Ti2Mo3 (space group C2/m, No. 12) by MACE-MPA-0 (machine-learned potential) → ΔHf -0.1 eV per atom
Na2TiSb2Se6 (space group C2/m) by r2SCAN+rVV10 → ΔHf -0.9 eV per atom
Si2H2S3 (space group P-421c, No. 114) by r2SCAN+rVV10 → ΔHf -0.5 eV per atom
Mg2Ru5AlP2 (space group P4/mbm, No. 127) by r2SCAN meta-GGA → ΔHf -0.5 eV per atom